Computed values

Formula	Symmetry	Method	Net moment per formula unit [μB]
WRe2Ge	No. 225	DFT (r2SCAN)	0.00
CaMnF5	No. 14	r2SCAN+U	0.00